WC run on orthorhombic Pb3Se2S (Cmcm, No. 63) (remark: doubtful: it includes the strain energy of another functional's geometry) finished: formation energy = -0.47 eV per atom
r2SCAN run on tetragonal TiRhPdSn intermetallic (I-4m2, No. 119) finished: nearest neighbours (Rh–Sn) = 2.79 Å, nearest neighbours (Ti–Pd) = 2.79 Å, nearest neighbours (Ti–Rh) = 2.79 Å
r2SCAN+rVV10 run on monoclinic calcium zinc telluride CaZn2Te3 (Cc, No. 9) finished: volume = 32.5 Å³ per atom
r2SCAN+rVV10 run on tetragonal HfH2(101)/cubic InAs(110) finished: shortest distance across = 2.49 Å, interface dipole = -0.68 eV